Task: estimate the r²SCAN result for trigonal Zn$_{5}$CaSe$_{2}$Te$_{4}$ in P3m1.
Answer: hole effective mass m$_{h}$* harmonically averaged over directions 0.462 m_0